First-principles data

We ran PBE on ordered Hf0.5Ti0.5O2 (No. 8) and found that its volume of the conventional unit cell is 157.5 Å³, its number of atoms in the cell is 12 and its volume per atom is 13.13 Å³.
When In2SnO4 (No. 14) is calculated with r²SCAN+rVV10, the volume of the conventional unit cell is 822.6 Å³ and the number of atoms in the cell is 56.
We ran HSE06 on AgAl3As2Te2 (No. 115) and found that its volume of the conventional unit cell is 213.1 Å³, its number of atoms in the cell is 8 and its volume per atom is 26.64 Å³.
We ran r2SCAN on W3Mo4Mn (No. 229) and found that its volume of the conventional unit cell is 247.5 Å³, its number of atoms in the cell is 16 and its volume per atom is 15.47 Å³.
When Ga3AlN2P2 (No. 8) is calculated with r2SCAN, the volume of the conventional unit cell is 249.3 Å³ and the number of formula units Z is 2.
When Hf3Zr5S4 (No. 8) is calculated with optPBE-vdW, the volume of the conventional unit cell is 484.5 Å³ and the number of formula units Z is 2.
When AgPN2 (No. 122) is calculated with r²SCAN+rVV10, the volume of the conventional unit cell (Z = 4) is 175.0 Å³ and the volume per atom is 10.94 Å³.
We ran PBE on TaVO5 (No. 11) and found that its volume of the conventional unit cell is 184.6 Å³ and its number of atoms in the cell is 14.
We ran r2SCAN on ScHf3Pt2 (No. 26) and found that its volume of the conventional unit cell (12 atoms) is 242.8 Å³ and its volume per atom is 20.23 Å³.
We ran HSE06 on Mg2SnSiP4 (No. 82) and found that its volume of the conventional unit cell is 365.1 Å³ and its number of formula units Z is 2.
When HfOS (P4/nmm) is calculated with r2SCAN, the volume of the conventional unit cell (Z = 2) is 80.94 Å³.
When PtPdLiGa (No. 99) is calculated with PBEsol, the volume of the conventional unit cell is 53.72 Å³, the number of formula units Z is 1 and the volume per atom is 13.43 Å³.
We ran HSE06 on Ba2CdAsBi (No. 36) and found that its volume of the conventional unit cell is 726.2 Å³ and its number of atoms in the cell is 20.
When TiAu6Al (C2/m) is calculated with r2SCAN, the volume of the conventional unit cell (16 atoms) is 269.1 Å³.
When CaHfAl5Sb5 (No. 8) is calculated with PBEsol, the volume of the conventional unit cell is 544.2 Å³ and the number of atoms in the cell is 24.
We ran r2SCAN on HfGa2 (I41/amd) and found that its volume of the conventional unit cell (24 atoms) is 411.6 Å³.
We ran r2SCAN on TaTe2 (No. 139) and found that its volume of the conventional unit cell (Z = 2) is 159.4 Å³.
We ran MACE-MPA-0 (machine-learned potential) on ZrTa4C5 (No. 71) and found that its volume of the conventional unit cell is 229.8 Å³ and its number of formula units Z is 2.
When Au3SF2 (No. 71) is calculated with r²SCAN+D3(BJ), the volume of the conventional unit cell (12 atoms) is 199.7 Å³ and the volume per atom is 16.64 Å³.
When FeCr4VS8 (No. 10) is calculated with r2SCAN, the volume of the conventional unit cell (Z = 1) is 235.9 Å³.
When hexagonal YAlO3 (No. 194) is calculated with optB86b-vdW, the volume of the conventional unit cell (Z = 2) is 118.3 Å³.
We ran LDA on Mn2FeSi (No. 139) and found that its volume of the conventional unit cell is 164.8 Å³ and its number of atoms in the cell is 16.
When KTcF4 (No. 14) is calculated with r²SCAN+rVV10, the volume of the conventional unit cell is 192.7 Å³ and the number of formula units Z is 2.
We ran vdW-DF-cx on Rb2BiSbO4 (No. 5) (remark: doubtful: it relaxed to a cell whose proportions differ from the given one's by over 8%) and found that its volume of the conventional unit cell (Z = 2) is 322.7 Å³.
When PtCu2Al2 (No. 156) is calculated with PBEsol, the volume of the conventional unit cell is 72.58 Å³ and the number of formula units Z is 1.
We ran PBEsol on Ti5Co4Al (No. 123) and found that its volume of the conventional unit cell is 133.2 Å³ and its number of atoms in the cell is 10.
We ran HSE06 on ordered In0.2Al0.8As0.8Sb0.2 (No. 119) and found that its volume of the conventional unit cell is 502.4 Å³ and its number of atoms in the cell is 20.
When Pb2Ge3HgTe6 (No. 12) is calculated with r2SCAN, the volume of the conventional unit cell is 711.8 Å³ and the number of atoms in the cell is 24.
We ran SCAN on Sc3Sn (No. 221) and found that its volume of the conventional unit cell is 91.09 Å³ and its number of atoms in the cell is 4.
When MoSi (No. 198) is calculated with TM, the volume of the conventional unit cell (8 atoms) is 113.7 Å³.
We ran MACE-MPA-0 (machine-learned potential) on HgPbSSe (P2/m) and found that its volume of the conventional unit cell is 288.3 Å³ and its number of atoms in the cell is 8.
We ran PBE on HfTaVN3 (No. 156) and found that its volume of the conventional unit cell is 62.69 Å³, its number of atoms in the cell is 6 and its volume per atom is 10.45 Å³.